Computed values

* PbI2 on TiNBr: r2SCAN+rVV10 binding energy 8.98 meV/Å², spacing 3.644 Å
* NiY4B14 in P4/mnc, No. 128: r2SCAN interband ε2 (0.5 eV) 83, interband ε2 (0.75 eV) 38, interband ε2 (1 eV) 21, interband ε2 (1.25 eV) 18, interband ε2 (1.5 eV) 16, interband ε2 (2 eV) 12
* gamma'-MoC: r2SCAN+rVV10 magnetic moment 0.0 μB per atom
* a-Ge32Ga5Te63: HSE06 (remark: a learned potential made the glass) calculated gap without tail states 1.26 eV
* FeHf5Sb2 in I4/mcm, No. 140: r2SCAN electrons per atom (filled shells, Hf 5d) 3.2, band centre from the Fermi level (filled shells, Hf 5d) -1.95 eV, electrons per atom (filled shells, Fe 3d) 6.6, band centre from the Fermi level (filled shells, Fe 3d) -2.62 eV, electrons per atom (filled shells, Sb 5s) 1.4, band centre from the Fermi level (filled shells, Sb 5s) -10.57 eV
* Ru2CuAl3 in Cmmm: G₀W₀@r2SCAN lifetime of electrons at 2 eV by G0W0 6.2 fs, inelastic mean free path of electrons at 2 eV by G0W0 3.8 nm, inelastic mean free path of electrons at 5 eV by G0W0 1.9 nm, lifetime of holes at 2 eV by G0W0 7.1 fs, inelastic mean free path of holes at 2 eV by G0W0 1.7 nm
* LuRh2(110)/MgO(100): r2SCAN+rVV10 with HSE06 band edges (remark: this method failed a lab check: a barrier's change between two metals on one substrate) electron barrier 2.25 eV, hole barrier 4.44 eV
* ScBiS3 in Pnma, No. 62: r2SCAN+rVV10 formation energy -1.3 eV per atom